Calculated properties

compound & symmetry & functional & result \\
\hline
orthorhombic MnFeP & - & r2SCAN & volume of the unit cell 139.0 Å³; number of formula units Z 4 \\
ordered Ba1.5Sr0.5NiH4 & Amm2, No. 38 & PBEsol & volume of the unit cell 438.9 Å³; number of atoms in the cell 28 \\
Ruddlesden–Popper Cs2CdCl4 & I4/mmm, No. 139 & r2SCAN & volume of the unit cell (14 atoms) 475.3 Å³; volume per atom 33.95 Å³ \\
RhAl3 & Pm-3m, No. 221 & PBEsol & volume of the unit cell 57.14 Å³; number of formula units Z 1 \\